Q: What does GGA-PBE give for Mg7SiN6 (#72) (+0.8% (001) biaxial strain)?
A: The maximum distance from N to its first-shell neighbors is 2.245 Å and the perpendicular strain ε⊥ along the (001) normal is -0.761 %.